DFT results

## β-Al₀.₇₅In₀.₅Ga₀.₇₅O₃/β-Al₁.₅In₀.₂₅Ga₀.₂₅O₃ heterojunction (substrate: β-Ga₂O₃(001))
a dielectric-dependent hybrid + spin-orbit coupling results
remark: this method failed a lab check: barrier for holes
valence band lineup (β-Al₀.₇₅In₀.₅Ga₀.₇₅O₃ measured from β-Al₁.₅In₀.₂₅Ga₀.₂₅O₃): 0.407 eV

## hexagonal Ca₂Sn₃O₈ (#186), at 300 K
r2SCAN meta-GGA results
phononic part of the thermal conductivity: 6.4 W/(m·K)
isotope-pure lattice thermal conductivity (LTC): 6.5 W/(m·K)
lattice thermal conductivity of a polycrystal with 100 nm grains: 4.0 W/(m·K)
lattice heat diffusivity: 2.8 mm²/s
constant-volume heat capacity: 2.26 MJ/(m³ K)
Cv-weighted anharmonic phonon linewidth as % of frequency: 1.5

## orthorhombic YPd₅Ga₂ (#71)
r2SCAN meta-GGA results
Y-4d N(EF) per eV per Y atom: 0.77
Pd-4d N(EF) per eV per Pd atom: 0.22
Ga-4s N(EF) per eV per Ga atom: 0.075
Ga-4p N(EF) per eV per Ga atom: 0.46

## tetragonal Y₂RuSi (#123)
HSE06 hybrid DFT results
bulk modulus K: 98 GPa

## wurtzite AlN, ruthenium interstitial
r²SCAN with HSE06 band edges results
zero-phonon line for hole capture in charge state +1: 3.52 eV
average phonon energy for hole capture in charge state +1: 76 meV
luminescence band width at 300 K for capture of a hole by the defect with charge +1: 0.75 eV

## PtAg4Cu3 (Pmmm)
SevenNet-0 (machine-learned potential) results
bulk modulus K: 107 GPa

## monoclinic MnAsO₄·H₂O (#15), at 300 K
r²SCAN+U results
a-axis lattice thermal conductivity of a single 100 nm grain: 5.4 W/(m·K)
κL ∥ b (within one 100 nm grain): 5.4 W/(m·K)
lattice thermal conductivity along the c axis within a single 100 nm grain: 4.0 W/(m·K)

## monoclinic Na₂MoReO₆ (#14)
r²SCAN+U results
net spin moment: 0.0 μ_B/atom

## orthorhombic WMo₂NiB₃ (#63)
r2SCAN meta-GGA results
average Bader charge of W: 0.89 e
average Bader charge of Mo: 0.81 e
average Bader charge of Ni: -0.27 e
average Bader charge of B: -0.75 e

## trigonal Sr₃Te₂S (#164), at 300 K
r²SCAN+rVV10 results
phononic part of the thermal conductivity: 4.0 W/(m·K)
isotope-pure lattice thermal conductivity (LTC): 4.1 W/(m·K)
lattice thermal conductivity of a polycrystal with 100 nm grains: 2.9 W/(m·K)
lattice heat diffusivity: 3.4 mm²/s
constant-volume heat capacity: 1.20 MJ/(m³ K)
Cv-weighted anharmonic phonon linewidth as % of frequency: 1.3

## triclinic Bi₃VO₇ (#2)
r2SCAN meta-GGA results
ΔEf: -1.8 eV atom⁻¹

## orthorhombic BaMg₂As₂ (#70)
DFT-LDA results
remark: doubtful: it includes the strain energy of another functional's geometry
energy per atom referenced to the I4/mmm structure: 37.27 meV per atom

## orthorhombic CaPbTi₂O₆ (#38)
r2SCAN meta-GGA results
Eg (r2SCAN, no SOC): 2.73 eV

## Zr4MnPd3 (P4/mmm)
r2SCAN meta-GGA results
average DOS within approximately ±0.2 eV of the Fermi level: 0.874 states/eV per atom

## orthorhombic PNO₂F₆ (#65), at 0.5 GPa
PBEsol+D3 results
remark: doubtful: it relaxed to a cell whose proportions differ from the given one's by over 8%; without LO-TO splitting
highest phonon wavenumber at q = 0 (without LO–TO splitting): 2367 cm^-1

## tetragonal Hf₂ZrPt₄Sb₄ (#121), hydrogen interstitial
HSE06 hybrid DFT results
(+/-) thermodynamic transition level above the valence band edge: 0.99 eV
(+/-) thermodynamic transition level below the conduction band edge: 0.47 eV

## Hf2CBi2 (R-3m)
r²SCAN+rVV10 results
main component Vzz of the EFG tensor at Hf: 5.01 ×10²¹ V/m²
asymmetry parameter η of the Hf EFG tensor: 0.00
unsigned quadrupole coupling constant (QCC) of Hf: 409 MHz
maximum hafnium nuclear quadrupole resonance (NQR) frequency: 87.6 MHz
main component Vzz of the EFG tensor at C: -0.04 ×10²¹ V/m²
asymmetry parameter η of the C EFG tensor: 0.05

## NaZnAl2N3 (Pbca)
r2SCAN meta-GGA results
net spin moment: 0.0 μ_B/atom

## orthorhombic Cs₂VF₆ (#71)
r²SCAN+U and HSE06 results
εs: 6

## rhombohedral AsInS₂ (#160)
DFT (PBEsol) results
remark: doubtful
hole eff. mass (directional harmonic avg.): 0.685 m₀

## orthorhombic Ca₈Bi₃AsO₂ (#38)
HSE06 hybrid DFT results
remark: doubtful: it includes the strain energy of another functional's geometry
ΔH_mix relative to Ca₄Bi₂O (I4/mmm) and Ca₄As₂O (I4/mmm): 4.444 meV per atom

## tetragonal ZrMn₂Ga₅ (#139)
r2SCAN meta-GGA results
interband contribution to ε2 at 0.5 eV: 47
interband contribution to ε2 at 0.75 eV: 36
interband contribution to ε2 at 1 eV: 34
interband contribution to ε2 at 1.25 eV: 30
interband contribution to ε2 at 1.5 eV: 29
interband contribution to ε2 at 2 eV: 28

## orthorhombic Ba₃Sn₂O₇ (#65), +2% biaxial strain in the (001) plane, other dimensions held
DFT (PBEsol) results
wavenumber of the lowest-lying optical phonon at the Brillouin zone centre (negative if imaginary): 30.00 cm^-1
ε∞ (isotropic average): 4.492
polarization-averaged long-wavelength refractive index: 2.119

## monoclinic Ca₃TbTi₄O₁₂ (#6)
HSE06 hybrid DFT results
remark: 4f levels left out
theoretical Eg (one spin channel): 4.57 eV

## CrPd12Sn3 (P4/mmm)
r2SCAN meta-GGA results
highest spin moment in any atom-centred sphere: 3.37 μ_B

## Sc3RhCu2 (P-3m1)
r2SCAN meta-GGA results
shortest Sc–Cu distance: 2.78 Å
shortest Sc–Rh distance: 2.78 Å

## hexagonal Hf₂Mn₃Ru (#194)
r2SCAN meta-GGA results
net spin moment: 0.0 μ_B/atom

## orthorhombic ZnMn₂F₆ (#58)
r²SCAN+U results
average spin moment per Mn atom including induced moments: 5 μ_B

## rhombohedral TiTeH₂ (#166), on the lattice of HfTeH2
r²SCAN+rVV10 results
wavenumber of the lowest-lying optical phonon at the Brillouin zone centre (negative if imaginary): -177.6 cm^-1

## orthorhombic YSc₂O₄ (#63)
r2SCAN meta-GGA results
bulk modulus K: 184 GPa

## tetragonal V₂SbO₆ (#102)
HSE06 hybrid DFT results
theoretical Eg (direct): 1.82 eV

## monoclinic Li₂LaPuSe₄ (#10)
HSE06 hybrid DFT results
theoretical electronic band gap: 2.0 eV